Computed values

| formula | symmetry | case | method | remark | result |
|---|---|---|---|---|---|
| Ba2 Sn1 | Pnma | (101) face, BaSn termination above Ba, from the bulk band edges | HSE | - | surface IP 2.66 eV |
| As5 Ga1 In4 | I-4 | (100) face, 19.0 Å slab | PBEsol+D3 | - | surface IP 4.59 eV |
| Bi1 Ge1 Sc1 Te4 | - | nanosheet | HSEsol | doubtful | IP 6.21 eV |
| Hg1 P2 | Pna2_1 | (100) face, 9.8 Å slab | HISS | - | surface IP 5.33 eV |
| Sr2CoWO6 | I4/m | (100) surface, 5.5 Å film | GGA-PBEsol | not the ground state | surface IP 4.54 eV |
| SrSbF5 | Pbcm | (010) surface | r2SCAN+rVV10 | - | surface IP 7.24 eV |
| Cd1 P2 | Pna2_1 | (100) face | r2SCAN+rVV10 | - | surface IP 4.83 eV |
| cubic CaTa2O6 | - | (100) face, a half layer of CaO2 termination above 2 O, from the bulk band edges | r²SCAN | - | surface IP 7.08 eV |
| Cu1 Mn1 O4 V1 | Cmcm | (010) face | r²SCAN | - | surface IP 5.80 eV |
| beta-Gd2Mo3O12 | P-42_1m | (001) face, O termination above Mo, from the bulk band edges | HSE | - | surface IP 9.90 eV |
| Cl6 Rb2 Te1 | I4/m | (101) face, 11.8 Å slab | r²SCAN | - | surface IP 6.30 eV |
| O4 S2 Sc4 Te1 | Amm2 | (100) face | r²SCAN | - | surface IP 3.90 eV |
| Mn2BeAs2 | P42/nmc | (102) surface | r²SCAN | - | surface IP 3.57 eV |
| InVO4-III | - | (110) face, a half layer of In termination above O, from the bulk band edges | r²SCAN | - | surface IP 7.82 eV |
| Cu5 Na2 O14 Si4 | P-1 | (010) face, Cu termination above CuO, from the bulk band edges | HSE | - | surface IP 7.07 eV |
| Ba1 P8 | P-1 | (010) face, P termination above BaP2, from the bulk band edges | HSE | - | surface IP 4.75 eV |
| Ba1 Ca1 Sn1 | Pnma | (001) face, Ba termination above Sn, from the bulk band edges | r²SCAN | - | surface IP 2.40 eV |
| Mg1 O3 Zr1 | R-3 | (0001) face | r²SCAN | - | surface IP 6.12 eV |
| LiSCN | Pnma | (111) surface, ending in S (out of LiS) over LiN, S, C, C and LiN, from the bulk band edges | r²SCAN | - | surface IP 6.09 eV |
| Hf2 N2 O1 | Pnma | (110) face | r²SCAN | - | surface IP 5.80 eV |
| Ba2 Bi1 Mg1 Sb1 | Cmc2_1 | (100) face, Ba2 Bi1 Mg1 Sb1 termination above Ba2 Bi1 Mg1 Sb1, from the bulk band edges | HSE | - | surface IP 3.87 eV |
| In1 N3 Sc1 Y1 | P4/nmm | (001) face, 13.9 Å slab | GGA-PBEsol | - | surface IP 3.17 eV |
| Cs1 O3 | P2_1/c | (001) face, 7.7 Å slab | GGA-PBEsol | - | surface IP 3.96 eV |
| Cl2 Cr1 | Pnnm | (010) face, Cl termination above Cr, from the bulk band edges | r2SCAN+U | - | surface IP 6.23 eV |
| O10 P2 Sn5 | P-1 | (110) face, O termination above Sn, from the bulk band edges | HSE | - | surface IP 5.96 eV |
| As1 F7 Sr1 | P-1 | (001) face, F termination above F, from the bulk band edges | HSE | - | surface IP 10.73 eV |
| C2H7N4NaO2 | Pnma | (110) face, 2 H (out of H4N4) termination above H, HO (out of NaCHO2), C (out of CHN2), a half layer of H, HN2 (out of CHN2), NaCO (out of NaCHO2), H2N4 (out of H4N4) and H, from the bulk band edges | r2SCAN+rVV10 | - | surface IP 6.71 eV |
| Bi1 O6 Sr2 V1 | Cmc2_1 | (130) face | r²SCAN | - | surface IP 4.79 eV |
| NaAuS4O14 | P21/c | (001) surface, ending in O over O, S, O, O and O, from the bulk band edges | r²SCAN | - | surface IP 9.22 eV |
| Bi1 Cu1 Pd1 S3 | P2_12_12_1 | (001) face, Cu termination above 2 S, from the bulk band edges | r²SCAN | - | surface IP 5.23 eV |
| Ga7 In1 N8 | Cm | (001) face, InGaN2 termination above Ga2N2, from the bulk band edges | r²SCAN | - | surface IP 5.37 eV |
| Na4FeO4 | P-1 | (001) surface, ending in Na over O, from the bulk band edges | r2SCAN+U | - | surface IP 3.87 eV |